Calculated properties

Compound & Symmetry & Functional & Remark & Result \\
\hline
Al3P2Sb & P-4m2 & hybrid DFT (HSE06) & - & lowest optical phonon frequency at Γ (imaginary shown as negative) 55.94 cm-1 \\
trigonal NbSi$_{5}$C$_{6}$ & P3m1, No. 156 & DFT (r2SCAN) & without LO-TO splitting & highest phonon wavenumber at q = 0 (without LO–TO splitting) 902 cm-1 \\